Task: estimate the r2SCAN shifted to the HSE06 gap + spin-orbit coupling result for monoclinic BiInCl6 [C2].
Answer: refractive index at long wavelengths 1.98, electronic permittivity 3.93, refractive index at 589 nm 2.06, birefringence at long wavelengths 0.065, birefringence at 589 nm 0.073 and Abbe number 16